Computed values

* Li10Be2O7 (#5): DFT-PBE net magnetic moment 0.00 μB/formula unit
* TlAgOF2 (#62): DFT-PBE magnetic moment per formula unit 0.00 μB